Calculated properties

[r2SCAN+rVV10] a-Ge–Te (49 at.% Ge and 51 at.% Te) (remark: a learned potential made the glass): harmonic cV at 100 K = 0.194 J g⁻¹ K⁻¹, harmonic cV at 150 K = 0.220 J g⁻¹ K⁻¹, harmonic cV at 200 K = 0.231 J g⁻¹ K⁻¹, harmonic cV at 250 K = 0.237 J g⁻¹ K⁻¹, harmonic cV at 300 K = 0.240 J g⁻¹ K⁻¹, harmonic cV at 400 K = 0.243 J g⁻¹ K⁻¹
[r2SCAN+rVV10] a-Ge–As–Se (45 at.% Ge, 17 at.% As and 38 at.% Se) (remark: a learned potential made the glass): harmonic cV at 500 K = 0.324 J g⁻¹ K⁻¹, harmonic cV at 600 K = 0.326 J g⁻¹ K⁻¹
[r2SCAN+rVV10] a-Hf-La-Sc-O-N (cation ratio Hf:La:Sc = 51:29:20, N/(N+O) = 0.19) (remark: a learned potential made the glass): harmonic cV at 500 K = 0.356 J g⁻¹ K⁻¹, harmonic cV at 600 K = 0.366 J g⁻¹ K⁻¹
[r2SCAN+rVV10] a-Si-Ca-B-O-N (cation ratio Si:Ca:B = 71:19:10, N/(N+O) = 0.71) (remark: a learned potential made the glass): harmonic cV at 100 K = 0.218 J g⁻¹ K⁻¹, harmonic cV at 150 K = 0.368 J g⁻¹ K⁻¹, harmonic cV at 200 K = 0.500 J g⁻¹ K⁻¹, harmonic cV at 250 K = 0.614 J g⁻¹ K⁻¹, harmonic cV at 300 K = 0.709 J g⁻¹ K⁻¹, harmonic cV at 400 K = 0.851 J g⁻¹ K⁻¹
[r2SCAN+rVV10] amorphous Hf51La29Sc20 oxynitride with 50% N (remark: a learned potential made the glass): harmonic cV at 500 K = 0.337 J g⁻¹ K⁻¹, harmonic cV at 600 K = 0.347 J g⁻¹ K⁻¹
[r²SCAN] Fe–Ga–B amorphous alloy (62 at.% Fe, 17 at.% Ga and 21 at.% B) (remark: a learned potential made the glass): harmonic cV at 500 K = 0.482 J g⁻¹ K⁻¹, harmonic cV at 600 K = 0.490 J g⁻¹ K⁻¹
[r²SCAN] titanium-copper amorphous alloy (50 at.% Ti and 50 at.% Cu) (remark: a learned potential made the glass): harmonic cV at 500 K = 0.437 J g⁻¹ K⁻¹, harmonic cV at 600 K = 0.440 J g⁻¹ K⁻¹
[r2SCAN+rVV10] amorphous Zr32Si17Te51 oxide (remark: a learned potential made the glass): harmonic cV at 500 K = 0.502 J g⁻¹ K⁻¹, harmonic cV at 600 K = 0.520 J g⁻¹ K⁻¹
[r2SCAN+rVV10] a-Sb–Te–Se (23 at.% Sb, 39 at.% Te and 38 at.% Se) (remark: a learned potential made the glass): harmonic cV at 500 K = 0.229 J g⁻¹ K⁻¹, harmonic cV at 600 K = 0.230 J g⁻¹ K⁻¹
[r2SCAN+rVV10] a-As–Sb–Te (7 at.% As, 7 at.% Sb and 86 at.% Te) (remark: a learned potential made the glass): harmonic cV at 500 K = 0.200 J g⁻¹ K⁻¹, harmonic cV at 600 K = 0.201 J g⁻¹ K⁻¹
[r2SCAN+rVV10] amorphous Al61Si25B14 oxide (remark: a learned potential made the glass): harmonic cV at 500 K = 1.03 J g⁻¹ K⁻¹, harmonic cV at 600 K = 1.09 J g⁻¹ K⁻¹
[r2SCAN+rVV10] a-Ti0.53Ta0.3Nb0.11Si0.06Ox (remark: a learned potential made the glass): harmonic cV at 500 K = 0.547 J g⁻¹ K⁻¹, harmonic cV at 600 K = 0.569 J g⁻¹ K⁻¹